Calculated properties

According to r2SCAN+rVV10, amorphous Hf56La23Al21 oxide (remark: a learned potential made the glass; this method failed its lab check; its conductivities tend to be low) has a k_AF (T = 100 K) of 0.386 W/mK, a k_AF (T = 150 K) of 0.535 W/mK, a k_AF (T = 200 K) of 0.649 W/mK, a k_AF (T = 250 K) of 0.731 W/mK, a k_AF (T = 400 K) of 0.864 W/mK and a k_AF (T = 500 K) of 0.906 W/mK.